Simulation summary

Q: What does DFT (LDA) give for Pb2CGe (P-4m2)?
A: The volume of the unit cell is 181.8 Å³ and the number of atoms in the cell is 8.

Q: What does PET-OMAD-S (machine-learned potential) give for barium tungstate (Cmcm)?
A: The unit cell volume (Z = 4) is 336.2 Å³ and the volume per atom is 14.01 Å³.

Q: What does DFT-r2SCAN give for Rb2SrGeO4 (P2_1/m)?
A: The unit cell volume (16 atoms) is 303.8 Å³.

Q: What does DFT-r2SCAN give for SiB2O5 (C222_1)?
A: The unit-cell volume (32 atoms) is 440.3 Å³ and the volume per atom is 13.76 Å³.